formula; symmetry; functional; result
orthorhombic KTl2AgCl4; Imma, no. 74; r2SCAN+rVV10; "occupied Ag 4d band center relative to the valence band maximum -1.75 eV; n(Cl 3p) per atom summed over filled states 5.6; occupied Cl 3p band center relative to the valence band maximum -2.37 eV"
monoclinic RbBiBeS3; P2_1/m, no. 11; r2SCAN+rVV10; occupied S 3p band center relative to the valence band maximum -2.06 eV